DFT results

When F8SeTi (space group P-1, #2) is calculated with r²SCAN+rVV10, the E_form is -2.74 eV per atom.

We ran DFT-HSE06 on C12H10N4O2 (space group P2_1/c, #14) and found that its calculated bandgap is 3.80 eV.